Calculated properties

r²SCAN with the gap of HSE06, with independent particles run on triclinic Mn3ScO6 [P-1] finished: extinction coefficient k of the film at 193 nm = 1.17, n (film, λ = 193 nm) = 2.36
r²SCAN, with independent particles run on monoclinic MgAg4In [C2/m] finished: extinction coefficient k of the film at 193 nm = 1.24, n (film, λ = 193 nm) = 0.94, thickness for OD 3 at 193 nm = 91 nm